| Crystal | Space group | Method | Result |
|---|---|---|---|
| tetragonal V3W2Al | P4/mmm | PBEsol | unit-cell volume (Z = 1) 85.05 Å³ |
| orthorhombic Ag2V2O7 | Fdd2 | r2SCAN | unit-cell volume 1263 Å³; number of formula units Z 8; volume per atom 14.35 Å³ |
| cubic Ba2ZnSn | Fm-3m | PBEsol+SOC | unit-cell volume (16 atoms) 551.3 Å³; volume per atom 34.46 Å³ |
| monoclinic SiSn | C2/c | HSEsol | unit-cell volume 417.2 Å³; number of atoms in the cell 16 |
| tetragonal Ba3In9BiTe2 | I4/mmm | r2SCAN+rVV10 | unit-cell volume 1951 Å³; number of atoms in the cell 60; volume per atom 32.51 Å³ |
| monoclinic Cu3Mn2TaO6 | C2/m | HSE06 | unit-cell volume 307.9 Å³; number of atoms in the cell 24 |
| Sn2GePb | Pm | PBE | unit-cell volume 417.0 Å³; number of formula units Z 3 |
| monoclinic Sm2MgPtO6 | P21/c | PBE | unit-cell volume (20 atoms) 244.8 Å³ |
| monoclinic SnGeS4 | P2/m | PBE+D3(BJ) | unit-cell volume 125.5 Å³; number of atoms in the cell 6 |
| tetragonal CaTiN2 | P4/nmm | PBEsol | unit-cell volume 105.9 Å³; number of atoms in the cell 8; volume per atom 13.23 Å³ |
| tetragonal Ta4HfW5 | P4/mmm | r2SCAN+rVV10 | unit-cell volume (Z = 1) 169.4 Å³; volume per atom 16.94 Å³ |
| cubic FeTi2O4 | Fd-3m | MACE-MPA-0 (machine-learned potential) | unit-cell volume 644.7 Å³; number of formula units Z 8 |
| Mg3Zn2 | Immm | HSEsol | unit-cell volume 191.9 Å³; number of formula units Z 2; volume per atom 19.19 Å³ |
| hexagonal ZnAlN | P63/mmc | r2SCAN | unit-cell volume 228.1 Å³; number of formula units Z 6 |
| tetragonal In4AsPN2 | P-42m | PBEsol | unit-cell volume 164.6 Å³; number of formula units Z 1 |
| tetragonal Sn | P43212 | PBE+D3 | unit-cell volume 373.3 Å³; number of atoms in the cell 12; volume per atom 31.11 Å³ |
| hexagonal UPuBr6 | P-6 | r2SCAN+rVV10 | unit-cell volume (Z = 1) 238.0 Å³ |
| orthorhombic Sb2GeO5 | Cmc21 | MACE-MPA-0 (machine-learned potential) | unit-cell volume (Z = 4) 485.6 Å³ |
| tetragonal K2AlH5 | P4/mmm | HSE12 | unit-cell volume 123.5 Å³; number of formula units Z 1 |
| L12 Pt3Sn | Pm-3m | PET-MAD-S 1.6 (machine-learned potential) | unit-cell volume (4 atoms) 64.87 Å³ |
| hexagonal La3Pt2AuIn3 | P-62m | HSE06 | unit-cell volume 219.3 Å³; number of atoms in the cell 9 |
| ZrSn3S7Te | P3m1 | rev-vdW-DF2 | unit-cell volume (Z = 1) 287.3 Å³; volume per atom 23.94 Å³ |
| NiAl4GeO9 | Cc | r2SCAN+U | unit-cell volume 531.0 Å³; number of atoms in the cell 60; volume per atom 8.850 Å³ |
| Mg5Cd7Sn12As24 | C2 | r2SCANh | unit-cell volume (Z = 2) 2672 Å³ |